SnZr$_5$Sb$_2$ (space group I4/mcm) was studied in r2SCAN meta-GGA, where its real dielectric function ε$_1$(633 nm) equals 0.46 and its dielectric loss factor ε″ at 633 nm wavelength equals 15.
AuRh$_2$Y$_4$ (space group R$\bar{3}$m) was studied in r2SCAN meta-GGA, where its real dielectric function ε$_1$(633 nm) equals -4.8 and its dielectric loss factor ε″ at 633 nm wavelength equals 15.
Within r2SCAN meta-GGA, In$_4$CuPdSc$_2$ (space group Amm2) is found to have a real dielectric function ε$_1$(633 nm) of -0.72 and a dielectric loss factor ε″ at 633 nm wavelength of 20.
Within r2SCAN meta-GGA, TaAlGe (space group Fdd2) is found to have a real dielectric function ε$_1$(633 nm) of 9.2 and a dielectric loss factor ε″ at 633 nm wavelength of 22.